First-principles data

compound & space group & theory & remark & result \\
\hline
KAuS & Cmcm, #63 & r2SCAN & without LO-TO splitting & top zone-centre optical mode 325 cm⁻¹ \\
KMg2AlSe4 & I-42m, #121 & r2SCAN+rVV10 & - & density 3.43 g/cm³; formation energy ΔEcp relative to the most competing phases 89 meV/atom; cohesive energy Ec 3.71 eV/atom \\